DFT results

## Ca2IrPdAl4 (Amm2)
r²SCAN results
nearest-neighbour bond length d(Ir–Al): 2.52 Å
nearest-neighbour bond length d(Pd–Al): 2.56 Å
nearest-neighbour bond length d(Ca–Ir): 2.88 Å
nearest-neighbour bond length d(Ca–Pd): 2.88 Å

## FrAgCu2Se2 (C2/m)
r2SCAN+rVV10 results
nearest-neighbour bond length d(Cu–Se): 2.27 Å
nearest-neighbour bond length d(Ag–Se): 2.53 Å
nearest-neighbour bond length d(Fr–Se): 3.65 Å